Cu3LiS4Si (Pnma) was studied in r²SCAN+rVV10, where its unit-cell volume (Z = 4) equals 583.9 Å³ and its volume per atom equals 16.22 Å³.
Within r2SCAN, CsSc3Rh2Sn (I4/mmm) is found to have a unit cell volume (28 atoms) of 706.7 Å³ and a volume per atom of 25.24 Å³.
Within r2SCAN, HfPaTc2 (Fm-3m) is found to have a unit cell volume (16 atoms) of 299.4 Å³.
PrCuGe2 (Cmcm) was studied in r²SCAN+rVV10, where its conventional cell volume equals 309.0 Å³, its number of atoms in the cell equals 16 and its volume per atom equals 19.31 Å³.
Within r²SCAN+D4, AgInGa4Te4Se4 (P-42m) is found to have a unit cell volume of 396.4 Å³, a number of formula units Z of 1 and a volume per atom of 28.31 Å³.
GePdS4 (P-1) was studied in LDA, where its cell volume V equals 107.0 Å³ and its number of atoms in the cell equals 6.
Within BLYP, chalcopyrite ZnGeP2 (I-42d) is found to have a cell volume V of 346.7 Å³, a number of formula units Z of 4 and a volume per atom of 21.67 Å³.
Within PBEsol, K2PdS2 (Cmc21) is found to have a volume of the conventional unit cell of 485.8 Å³, a number of atoms in the cell of 20 and a volume per atom of 24.29 Å³.
IrRu2 (P-3m1) was studied in PBE, where its unit cell volume (3 atoms) equals 42.20 Å³.
Within LDA, LaRu2Sn2Sr (P4mm) is found to have a cell volume (Z = 1) of 145.4 Å³ and a volume per atom of 24.23 Å³.
Within r2SCAN, KLi2SbSe4 (I-42m) is found to have a cell volume (16 atoms) of 440.8 Å³ and a volume per atom of 27.55 Å³.
AlC2CsO6 (R-3) was studied in HSE06, where its conventional cell volume (hexagonal axes) equals 396.3 Å³ and its number of formula units Z equals 3.
In2Rh (I4/mcm) was studied in BEEF-vdW, where its unit cell volume (Z = 4) equals 251.5 Å³ and its volume per atom equals 20.96 Å³.
Cu3NaSe2 (R3m) was studied in HSE06, where its volume of the unit cell (hexagonal axes, Z = 3) equals 336.1 Å³.
Within PBEsol, Ba2Cd4CoIr (Amm2) is found to have a unit cell volume (16 atoms) of 390.5 Å³.
Within PBE, Na2TaNbO6 (R3) is found to have a conventional cell volume (hexagonal axes) of 368.3 Å³ and a number of atoms in the cell of 30.
Cd2K2Te3 (C2/c) was studied in r²SCAN+rVV10, where its unit cell volume (56 atoms) equals 2006 Å³.
Within r²SCAN+rVV10, AsF6K (P3m1) is found to have a volume of the conventional unit cell (Z = 1) of 122.3 Å³.
Within PBE, cubic Br3CsPb (Pm-3m) is found to have a unit cell volume (5 atoms) of 216.7 Å³ and a volume per atom of 43.33 Å³.
BiTe3Th4 (P4/mmm) was studied in r²SCAN+rVV10, where its unit cell volume equals 230.7 Å³ and its number of formula units Z equals 1.
Ag2GeTe3 (Cc) was studied in r2SCAN, where its unit-cell volume equals 750.7 Å³ and its number of formula units Z equals 4.
NO47Si15TaTi8 (P1) was studied in r²SCANh, where its unit-cell volume (72 atoms) equals 844.6 Å³.
In2Sb2AlP5 (Cm) was studied in PBEsol, where its unit cell volume (Z = 2) equals 491.5 Å³.
Within r2SCAN, Li8NpS6 (R-3) is found to have a volume of the conventional unit cell (hexagonal axes, Z = 3) of 778.9 Å³.
Within PET-MAD-S 1.6 (machine-learned potential), AsBiK2Na4 (Pmm2) is found to have a unit cell volume of 257.4 Å³ and a number of formula units Z of 1.
Au2HgMg3 (P4/mmm) was studied in LDA, where its cell volume equals 104.0 Å³ and its number of formula units Z equals 1.
Within r2SCAN, As2NiSrV (I-4m2) is found to have a unit-cell volume (10 atoms) of 197.6 Å³ and a volume per atom of 19.76 Å³.
MoNiAg2Al6 (Amm2) was studied in r2SCAN, where its cell volume V equals 298.1 Å³, its number of formula units Z equals 2 and its volume per atom equals 14.91 Å³.
TaTe2 (C2/m) was studied in r²SCAN+D4, where its unit cell volume (30 atoms) equals 809.4 Å³.
CrPt2Si3 (Pmc21) was studied in r2SCAN, where its conventional cell volume (Z = 2) equals 166.8 Å³ and its volume per atom equals 13.90 Å³.
AsIn4NP2 (P-4m2) was studied in GFN1-xTB (tight binding), where its volume of the unit cell equals 194.0 Å³ and its number of formula units Z equals 1.
Au3Ba2Ga (Pmm2) was studied in r²SCAN+SOC, where its cell volume V (6 atoms) equals 167.9 Å³.